Calculated properties

According to r²SCAN, a (0001) slab of Al12Ti (P6_3/m, no. 176) (remark: on (0001), next to Al and Ti) has a ΔE‡_diss from N2(g) (r²SCAN) of 0.28 eV, a N2 dissociation TS energy (r2SCAN) of 0.28 eV and a dissociative chemisorption energy of N2 with fragments on neighbouring sites at the r²SCAN level of -3.15 eV.